Calculated properties

Crystal; Space group; Theory; Volume [Å³/atom]
Ca2Pd4Ga5; Fmmm; r²SCAN; 18.5